Simulation summary

Crystal & Space group & Theory & Result & measured \\
\hline
rock-salt InP & - & r²SCAN & hull distance 277 meV/atom; E_coh per atom 2.99 eV/atom; DOS at the Fermi level 0.56 per eV per atom; unrenormalized Sommerfeld coefficient γ0 2.66 mJ/(mol K²); density 5.84 g/cm^3 & InP (F-43m): cohesive energy 155.7 kcal/mol (298 K), density 4.79 g/cm³ (theoretical density) \\
TcAl₆ & No. 63 & r²SCAN & hull distance 14 meV/atom; E_coh per atom 4.25 eV/atom; DOS at the Fermi level 0.22 per eV per atom; unrenormalized Sommerfeld coefficient γ0 3.57 mJ/(mol K²); density 3.88 g/cm^3 & density 3.83 g/cm³ (X-ray) \\
Fe₃Co & No. 129 & r²SCAN & hull distance 55 meV/atom; E_coh per atom 4.76 eV/atom; DOS at the Fermi level 0.45 per eV per atom; unrenormalized Sommerfeld coefficient γ0 4.20 mJ/(mol K²); density 8.14 g/cm^3 & - \\
Pt₂Te₃ & No. 166 & r²SCAN+rVV10 & hull distance 0.0 meV/atom; E_coh per atom 4.37 eV/atom; DOS at the Fermi level 0.26 per eV per atom; unrenormalized Sommerfeld coefficient γ0 3.05 mJ/(mol K²); density 10.69 g/cm^3; formation enthalpy with spin-orbit coupling -0.387 eV/atom & - \\